First-principles data

According to r2SCAN with HSE06 band edges, F replacing O in RbIO₄ in I4₁/a has a ZPL position for hole capture by a center of charge 0 of 2.53 eV and a classical NMP hole-capture barrier (initial charge state 0) of 0.12 eV.

According to HSE06, Ca₂HfVO₆ (calcium hafnium vanadium oxide) in C2/m has a largest absolute integrated magnetization in any V atomic sphere of 0.78 μB.

At the r2SCAN-L level, TiNbCN in P3̄m1 (at the lattice parameters of TiMoCN) shows a density of electronic states g(E) within roughly 0.2 eV on either side of the Fermi level of 0.394 states/eV per atom.

According to r2SCAN, the Pd-Be-Al compound PdBe₄Al in F4̄3m has a number of electrons outside the atoms per formula unit of 4.13.

According to r2SCAN, the Ba-Ag-Zn-Ga compound Ba₂AgZn₆Ga in C2/m has a ρλ product along the least favorable axis of 32.4 ×10⁻¹⁶ Ω m².

According to r2SCAN+rVV10, Ca₄BiSbN in I4mm has a mean Bader effective charge QB of Ca of 1.39 e, a mean Bader effective charge QB of Bi of -1.76 e, a mean Bader effective charge QB of Sb of -1.88 e and a mean Bader effective charge QB of N of -1.92 e.

According to r2SCAN, the Fe-Ni-Pt compound FeNi₅Pt₆ in Cmmm has a calculated energy band gap of 0.00 eV.

According to r2SCAN+U, KTaVO₅ (potassium tantalum vanadium oxide) in C2/c has a formation enthalpy of -2.75 eV per atom.

According to r2SCAN+U, ScMo2O6 in P21 has a mean atomic volume of 11.6 Å^3/atom.

At the r2SCAN level, CuAu₂PS₄ in P1 shows an average volume of copper atoms by Bader partitioning of 13.2 Å3, an average volume of gold atoms by Bader partitioning of 23.5 Å3, an average volume of phosphorus atoms by Bader partitioning of 11.2 Å3 and an average volume of sulfur atoms by Bader partitioning of 23.0 Å3.

According to HSE06, GdY₁₅O₂₄ (gadolinium yttrium oxide) in C2 has an ion-clamped dielectric constant of 3.52, a refractive index of 1.88, a birefringence Δn of 0.001, an optical reflectivity at photon energies below Eg of 0.093 and an electronic polarisability of 65.3 Å³ per formula unit.

According to vdW-DF3-opt2, melilite-type Sr₂CdGe₂OS₆ has a mean atomic volume of 23.9 Å^3/atom.

According to r2SCAN+rVV10, C₃₂H₂₆CoF₆N₄O₆ in P1̄ has a formation enthalpy of -0.38 eV per atom.

At the r2SCAN+rVV10 level, C3H9Cl2N5 in P-1 shows a number of 3p electrons per chlorine atom in filled states of 5.7 and a chlorine 3p band centre (filled states only, valence band top at zero) of -1.54 eV.

At the r2SCAN level, a dilute Au solute in ZrTiN2 in P4/mmm (remark: it replaces Ti) shows a solution energy at the solubility limit of 2.97 eV and a relaxation volume ΔV_rel of 6.7 Å³ per solute atom.

At the r2SCAN level, the Ba-Pd-Ag-In compound BaPdAgIn in R3m shows an Im ε_inter at ħω = 3 eV of 4.8 and an Im ε_inter at ħω = 5 eV of 4.0.